First-principles data

We ran HSE06+D3 on C4H4O2 in P21 and found that its cell volume V (Z = 2) is 204.0 Å³ and its volume per atom is 10.20 Å³.

We ran DFT (PBE) on scandium yttrium nitride (Sc3YN) in Pm-3m and found that its volume of the conventional unit cell (Z = 1) is 100.3 Å³ and its volume per atom is 20.05 Å³.

We ran DFT (PBEsol) on Ca2MgNSb in P4/mmm and found that its unit cell volume is 101.0 Å³, its number of atoms in the cell is 5 and its volume per atom is 20.20 Å³.

We ran r2SCAN+D3 on A15 Cr3Si and found that its volume of the unit cell (8 atoms) is 89.52 Å³ and its volume per atom is 11.19 Å³.